Calculated properties

Within r²SCAN, LaCeSi3 (space group Cmcm) is found to have a cerium 4f occupation number per atom of 1.1, a DOS-weighted average of E − E_F over occupied Ce 4f states of -0.39 eV, a silicon 3p occupation number per atom of 2.8 and a DOS-weighted average of E − E_F over occupied Si 3p states of -3.44 eV. Eu2H2ICl (space group P4mm) was studied in r²SCAN, where its iodine 5p occupation number per atom equals 5.2, its band center ε_5p − E_VBM of occupied I states equals -4.27 eV, its chlorine 3p occupation number per atom equals 5.4 and its band center ε_3p − E_VBM of occupied Cl states equals -5.54 eV. Within r²SCAN, Ca2SiO4 (space group C2/c) is found to have a silicon 3p occupation number per atom of 0.9, a band center ε_3p − E_VBM of occupied Si states of -3.31 eV, an oxygen 2p occupation number per atom of 5.3 and a band center ε_2p − E_VBM of occupied O states of -1.75 eV. PdPtSb (space group P4/nmm) was studied in r²SCAN, where its palladium 4d occupation number per atom equals 9.4, its DOS-weighted average of E − E_F over occupied Pd 4d states equals -3.03 eV, its platinum 5d occupation number per atom equals 9.1, its DOS-weighted average of E − E_F over occupied Pt 5d states equals -3.87 eV, its antimony 5s occupation number per atom equals 1.6 and its DOS-weighted average of E − E_F over occupied Sb 5s states equals -10.27 eV. Within r²SCAN, Al10Ge2O19 (space group Cmc21) is found to have an oxygen 2p occupation number per atom of 5.2 and a band center ε_2p − E_VBM of occupied O states of -3.58 eV. CaCoZn2Ga (space group P4/mmm) was studied in r²SCAN, where its gallium 4p occupation number per atom equals 3.0 and its DOS-weighted average of E − E_F over occupied Ga 4p states equals -2.81 eV. Within r2SCAN+U, CaLa3Fe4O12 (space group Pm) is found to have an oxygen 2p occupation number per atom of 5.0 and a DOS-weighted average of E − E_F over occupied O 2p states of -2.83 eV. Within r2SCAN+rVV10, Lu2Te5O13 (space group P-1) is found to have a tellurium 5p occupation number per atom of 1.9, a band center ε_5p − E_VBM of occupied Te states of -4.35 eV, an oxygen 2p occupation number per atom of 5.0 and a band center ε_2p − E_VBM of occupied O states of -2.80 eV. Within r2SCAN+rVV10, Rb2S2 (space group Immm) is found to have a rubidium 4p occupation number per atom of 6.0, a band center ε_4p − E_VBM of occupied Rb states of -10.93 eV, a sulfur 3p occupation number per atom of 4.9 and a band center ε_3p − E_VBM of occupied S states of -2.09 eV. Within r²SCAN, ordered Ge0.4375Si0.5625 (space group P1) is found to have a germanium 4s occupation number per atom of 1.3, a band center ε_4s − E_VBM of occupied Ge states of -9.32 eV, a germanium 4p occupation number per atom of 2.8, a band center ε_4p − E_VBM of occupied Ge states of -3.65 eV, a silicon 3p occupation number per atom of 2.7 and a band center ε_3p − E_VBM of occupied Si states of -3.85 eV. Within r²SCAN, ScS (space group P63/mmc) is found to have a scandium 3d occupation number per atom of 2.0, a DOS-weighted average of E − E_F over occupied Sc 3d states of -3.55 eV, a sulfur 3p occupation number per atom of 4.8 and a DOS-weighted average of E − E_F over occupied S 3p states of -5.56 eV. Within r2SCAN+rVV10, NaAgThBr6 (space group P42nm) is found to have a silver 4d occupation number per atom of 9.9, a band center ε_4d − E_VBM of occupied Ag states of -1.76 eV, a thorium 6d occupation number per atom of 2.1, a thorium 5f occupation number per atom of 0.6, a band center ε_5f − E_VBM of occupied Th states of -1.41 eV and a bromine 4p occupation number per atom of 5.4. Li2PtIn (space group F-43m) was studied in r²SCAN, where its platinum 5d occupation number per atom equals 9.2, its DOS-weighted average of E − E_F over occupied Pt 5d states equals -3.06 eV, its indium 5s occupation number per atom equals 1.3, its DOS-weighted average of E − E_F over occupied In 5s states equals -5.98 eV, its indium 5p occupation number per atom equals 2.5 and its DOS-weighted average of E − E_F over occupied In 5p states equals -2.72 eV. La3Ru2Sn3 (space group C2/m) was studied in r²SCAN, where its tin 5s occupation number per atom equals 1.4, its DOS-weighted average of E − E_F over occupied Sn 5s states equals -7.50 eV, its tin 5p occupation number per atom equals 2.7 and its DOS-weighted average of E − E_F over occupied Sn 5p states equals -2.40 eV. Ca6PtSb2 (space group P-62m) was studied in r2SCAN+rVV10, where its platinum 5d occupation number per atom equals 9.5, its DOS-weighted average of E − E_F over occupied Pt 5d states equals -2.84 eV, its antimony 5s occupation number per atom equals 1.8, its DOS-weighted average of E − E_F over occupied Sb 5s states equals -9.35 eV, its antimony 5p occupation number per atom equals 5.0 and its DOS-weighted average of E − E_F over occupied Sb 5p states equals -2.51 eV. Within r²SCAN, Y3HfIr4 (space group P4/mmm) is found to have an yttrium 4d occupation number per atom of 2.1, a DOS-weighted average of E − E_F over occupied Y 4d states of -2.90 eV, a hafnium 5d occupation number per atom of 2.9, a DOS-weighted average of E − E_F over occupied Hf 5d states of -3.71 eV, an iridium 5d occupation number per atom of 8.1 and a DOS-weighted average of E − E_F over occupied Ir 5d states of -2.82 eV. Within r2SCAN+rVV10, Na2Sc2USe6 (space group C2/m) is found to have a scandium 3d occupation number per atom of 1.6, a uranium 6d occupation number per atom of 2.4, a uranium 5f occupation number per atom of 2.9, a band center ε_5f − E_VBM of occupied U states of -0.66 eV, a selenium 4p occupation number per atom of 4.7 and a band center ε_4p − E_VBM of occupied Se states of -2.54 eV. NbW3Mo2 (space group Imma) was studied in r²SCAN, where its niobium 4d occupation number per atom equals 4.2, its DOS-weighted average of E − E_F over occupied Nb 4d states equals -2.57 eV, its tungsten 5d occupation number per atom equals 4.9, its DOS-weighted average of E − E_F over occupied W 5d states equals -2.92 eV, its molybdenum 4d occupation number per atom equals 5.2 and its DOS-weighted average of E − E_F over occupied Mo 4d states equals -2.71 eV. rock-salt YbP was studied in r²SCAN, where its ytterbium 5d occupation number per atom equals 2.0, its ytterbium 4f occupation number per atom equals 13.4, its DOS-weighted average of E − E_F over occupied Yb 4f states equals -0.95 eV, its phosphorus 3p occupation number per atom equals 3.7 and its DOS-weighted average of E − E_F over occupied P 3p states equals -1.66 eV. LiBaNpF8 (space group P1) was studied in r2SCAN+U, where its fluorine 2p occupation number per atom equals 5.5 and its band center ε_2p − E_VBM of occupied F states equals -2.41 eV. Within r²SCAN, NbPd9Sn2 (space group P4/mmm) is found to have a tin 5p occupation number per atom of 2.5 and a DOS-weighted average of E − E_F over occupied Sn 5p states of -4.51 eV. ordered Hf0.5Ti1.5Sb (space group I4mm) was studied in r²SCAN, where its antimony 5p occupation number per atom equals 3.7 and its DOS-weighted average of E − E_F over occupied Sb 5p states equals -3.97 eV. Within r2SCAN+rVV10, RbBi3S5 (space group Pnma) is found to have a rubidium 4p occupation number per atom of 6.0, a band center ε_4p − E_VBM of occupied Rb states of -10.43 eV, a bismuth 6s occupation number per atom of 2.0, a band center ε_6s − E_VBM of occupied Bi states of -9.81 eV, a bismuth 6p occupation number per atom of 2.2 and a sulfur 3p occupation number per atom of 4.8. Within r2SCAN+rVV10, La4GaSbN (space group Cmcm) is found to have a nitrogen 2p occupation number per atom of 3.9 and a DOS-weighted average of E − E_F over occupied N 2p states of -3.18 eV.